Simulation summary

At the r2SCAN level, tetragonal YPtAu<sub>2</sub> (I4/mmm, tetragonal) shows a N(E<sub>F</sub>) of 0.35 per eV per atom.
According to r2SCAN+rVV10, hexagonal V<sub>2</sub>Se<sub>3</sub>S (P-6m2, hexagonal) has a N(E<sub>F</sub>) of 0.070 per eV per atom.
At the r2SCAN level, tetragonal HfZrGa<sub>2</sub> (I4<sub>1</sub>md, tetragonal) shows a N(E<sub>F</sub>) of 0.43 per eV per atom.
At the r2SCAN level, tetragonal YCu<sub>4</sub>Al<sub>8</sub> (I4/mmm, tetragonal) shows a N(E<sub>F</sub>) of 0.25 per eV per atom.
According to r2SCAN, orthorhombic AuGe<sub>2</sub>SiP<sub>4</sub> (Fmm2, orthorhombic) has a N(E<sub>F</sub>) of 0.18 per eV per atom.
At the r2SCAN level, tetragonal Nb<sub>2</sub>MoCo (P4/mmm, tetragonal) shows a N(E<sub>F</sub>) of 0.58 per eV per atom.
At the r2SCAN level, trigonal CaPt<sub>2</sub>O<sub>6</sub> (P-31m, trigonal) shows a N(E<sub>F</sub>) of 0.63 per eV per atom.
At the r2SCAN level, ZrVAl (P4mm) shows a N(E<sub>F</sub>) of 0.60 per eV per atom.
According to r2SCAN, rhombohedral Ca<sub>2</sub>YAg<sub>2</sub>Al<sub>7</sub> (R-3m, rhombohedral) has a N(E<sub>F</sub>) of 0.36 per eV per atom.
At the r2SCAN level, orthorhombic Li<sub>2</sub>TaO<sub>3</sub> (Immm, orthorhombic) shows a N(E<sub>F</sub>) of 0.18 per eV per atom.
According to r2SCAN, hexagonal Nb<sub>4</sub>SnB<sub>2</sub>As (P-6m2, hexagonal) has a N(E<sub>F</sub>) of 0.36 per eV per atom.
At the r2SCAN level, orthorhombic ScRh<sub>4</sub>Si<sub>2</sub> (Pnma, orthorhombic) shows a N(E<sub>F</sub>) of 0.39 per eV per atom.
According to r2SCAN, monoclinic SrZnGa (C2/m, monoclinic) has a N(E<sub>F</sub>) of 0.48 per eV per atom.
According to r2SCAN, monoclinic Ir<sub>3</sub>Te<sub>4</sub>S<sub>2</sub> (C2/m, monoclinic) has a N(E<sub>F</sub>) of 0.17 per eV per atom.
According to r2SCAN, tetragonal MgZr<sub>2</sub>Ir<sub>3</sub> (P4/mmm, tetragonal) has a N(E<sub>F</sub>) of 0.52 per eV per atom.
According to r2SCAN, Y2RhAl3 (R-3m) has a N(E<sub>F</sub>) of 0.53 per eV per atom.
At the r2SCAN+rVV10 level, tetragonal SrSnP (P4/nmm, tetragonal) shows a N(E<sub>F</sub>) of 0.27 per eV per atom.
At the r2SCAN level, orthorhombic Ca<sub>3</sub>Au<sub>2</sub>Ge (Cmmm, orthorhombic) shows a N(E<sub>F</sub>) of 0.41 per eV per atom.
At the r2SCAN level, cubic VCrFeAl (F-43m, cubic) shows a N(E<sub>F</sub>) of 0.75 per eV per atom.
According to r2SCAN, CaYPd (I4mm) has a N(E<sub>F</sub>) of 0.73 per eV per atom.
According to r2SCAN, orthorhombic Y<sub>3</sub>MgIn (Cmcm, orthorhombic) has a N(E<sub>F</sub>) of 0.60 per eV per atom.
At the r2SCAN level, hexagonal Mg<sub>15</sub>Co (P-6m2, hexagonal) shows a N(E<sub>F</sub>) of 0.35 per eV per atom.
According to r2SCAN, orthorhombic La<sub>2</sub>MgIn (Pmmm, orthorhombic) has a N(E<sub>F</sub>) of 0.84 per eV per atom.
According to r2SCAN, orthorhombic Ba<sub>2</sub>Pt<sub>5</sub>Ge<sub>4</sub> (Cmce, orthorhombic) has a N(E<sub>F</sub>) of 0.38 per eV per atom.